First-principles data

Task: estimate the r2SCAN+rVV10 result for YOBr (R-3m, no. 166).
Answer: total spin moment 0.00 μB/formula unit

Task: estimate the vdW-DF-cx result for TaWTe4 (Pm, no. 6).
Answer: magnetic moment 0.00 μB per formula unit

Q: What does r2SCAN give for Os2GeSi2 (Pbcn, no. 60)?
A: The magnetic moment is 0.00 μB/formula unit.

Q: What does r2SCAN give for ABW-type CsFeSiO4?
A: The magnetic moment per formula unit is 0.00 μB.

Task: estimate the r2SCAN result for scheelite GdNbO4.
Answer: magnetic moment per formula unit 0.00 μB

Task: estimate the r2SCAN+rVV10 result for PbTeO3 (P2_1/m, no. 11).
Answer: M_tot per f.u. 0.00 μ_B

Q: What does r2SCAN give for Dy2Ru2BeSi3 (Amm2) (remark: 4f moments left out)?
A: The net magnetic moment is 0.00 μB per formula unit.

Task: estimate the BLYP result for MnB2 (P6/mmm) (remark: not the ground state).
Answer: M_tot per f.u. 1.88 μ_B

Q: What does r2SCAN+U+rVV10 give for CdFe2I6Cl2 (P-3, no. 147)?
A: The magnetic moment is 0.00 μB/formula unit.

Q: What does r2SCANh give for MgCd2ZnTe4 (I-4)?
A: The M_tot per f.u. is 0.00 μ_B.

Q: What does r2SCAN give for TiGe2O6 (P4_2/mnm, no. 136)?
A: The magnetic moment is 0.00 μB/formula unit.

Task: estimate the r2SCAN result for Hf2GaC (P6_3/mmc, no. 194).
Answer: net magnetic moment 0.00 μB per formula unit

Task: estimate the r2SCAN+U result for Rb3Zn2NiF9 (P-3m1).
Answer: net magnetic moment 0.00 μB/formula unit

Q: What does r2SCAN give for MnCu6In (R-3m)?
A: The total magnetic moment is 4.38 μB/formula unit.

Q: What does r2SCAN+rVV10 give for Cs3Tl5 (Cmcm)?
A: The total magnetization is 0.00 μB per formula unit.

Task: estimate the r2SCAN+U result for CdNiPt2O6 (Cmmm, no. 65).
Answer: total magnetic moment per formula unit 0.00 μB

Q: What does r2SCAN give for Fe2Sn13 (P-1, no. 2)?
A: The total magnetic moment is 0.00 μB per formula unit.

Task: estimate the r2SCAN result for NiSi2P3 (Imm2).
Answer: net magnetic moment 0.00 μB per formula unit

Task: estimate the r2SCAN result for Mn7C3 (Pnma, no. 62).
Answer: net magnetic moment 0.00 μB per formula unit

Task: estimate the r2SCAN+U result for FeInMoO6 (P21).
Answer: total magnetic moment 0.00 μB/formula unit

Task: estimate the PBE result for V9Co3Ge7 (P-6, no. 174).
Answer: net magnetic moment 0.00 μB/formula unit

Task: estimate the r2SCAN result for V6Pt7 (R-3m) (remark: doubtful; another spin order may be lower).
Answer: magnetic moment per formula unit 3.60 μB

Task: estimate the PBE result for D022 NbNi3.
Answer: net moment 0.00 μB/formula unit

Task: estimate the r2SCAN result for Ru2AlGe (Fm-3m).
Answer: magnetic moment 0.00 μB/formula unit

Task: estimate the r2SCAN+U result for NdCrO3 (Pnma, no. 62) (remark: 4f moments left out).
Answer: net moment per formula unit 0.00 μB

Q: What does r2SCAN+rVV10 give for Cs2La3Ga5Si4 (C2/m, no. 12)?
A: The magnetic moment per formula unit is 0.00 μB.

Q: What does PBEsol give for UIrGe2 (Immm, no. 71) (remark: other calculations of this phase find no net moment)?
A: The total magnetic moment per formula unit is 1.84 μB.

Q: What does r2SCAN give for Cs2AgRhF6 (Fm-3m)?
A: The net moment per formula unit is 0.00 μB.

Task: estimate the r2SCAN result for NaCu4P2 (R-3m).
Answer: total magnetization 0.00 μB per formula unit

Task: estimate the r2SCAN+rVV10 result for LaGaTeO6 (P-31c, no. 163).
Answer: total magnetization 0.00 μB per formula unit

Task: estimate the HSE06 result for Ba3GeO (Imma).
Answer: M_tot per f.u. 0.00 μ_B

Q: What does r2SCAN give for NbIrGe (Pnma)?
A: The total magnetic moment per formula unit is 0.00 μB.